{"compound": "CuTaO3", "space_group": "R-3c", "method": "r²SCANh", "total magnetic moment per formula unit [μB]": 0.00}
{"compound": "zircon-type holmium vanadate", "method": "PBEsol+U+SOC", "remark": "other calculations of this phase find no net moment", "total magnetic moment per formula unit [μB]": 3.88}
{"compound": "ZrV2SSe5", "space_group": "P3m1", "method": "HSEsol", "remark": "another spin order may be lower", "total magnetic moment per formula unit [μB]": 2.07}
{"compound": "VNi9Si2", "space_group": "P4/mmm, tetragonal", "method": "DFT (r2SCAN)", "total magnetic moment per formula unit [μB]": 0.20}
{"compound": "Sr5Ga6O14", "space_group": "P21/c", "method": "DFT (r2SCAN)", "total magnetic moment per formula unit [μB]": 0.00}
{"compound": "KGaTe2", "space_group": "I4/mcm", "method": "DFT (r2SCAN)", "total magnetic moment per formula unit [μB]": 0.00}
{"compound": "YMgNi4", "space_group": "F-43m, cubic", "method": "DFT (r2SCAN)", "remark": "the magnetic order is undecided", "total magnetic moment per formula unit [μB]": 0.47}
{"compound": "Mg2Zr5O12", "space_group": "P-1, triclinic", "method": "r²SCAN+rVV10", "total magnetic moment per formula unit [μB]": 0.00}
{"compound": "YRh(BO3)2", "space_group": "C2/c", "method": "DFT (r2SCAN)", "total magnetic moment per formula unit [μB]": 0.00}
{"compound": "Hf3Ti2Al", "space_group": "Cmmm, orthorhombic", "method": "DFT (r2SCAN)", "total magnetic moment per formula unit [μB]": 0.00}
{"compound": "AuAsO4", "space_group": "C2/c, monoclinic", "method": "DFT (r2SCAN)", "total magnetic moment per formula unit [μB]": 0.00}
{"compound": "HfGeSe4", "space_group": "P21/c", "method": "r²SCAN+rVV10", "total magnetic moment per formula unit [μB]": 0.00}